{"formula": "Cr2BaAs2", "sg": "I4/mmm", "xc": "DFT (r2SCAN)", "cell volume (10 atoms) [Å³]": 226.1}
{"formula": "Ti2Cu2CsTe8", "sg": "Cm", "xc": "r2SCAN+rVV10", "cell volume V (26 atoms) [Å³]": 795.9}
{"formula": "In2Cu2NiPdZr2", "sg": "P-4m2", "xc": "DFT-PBEsol", "volume of the conventional unit cell [Å³]": 129.0, "number of formula units Z": 1}
{"formula": "ZrHfCo4Si2Ge2", "sg": "Amm2", "xc": "DFT-PBE", "unit cell volume [Å³]": 283.9, "number of atoms in the cell": 20}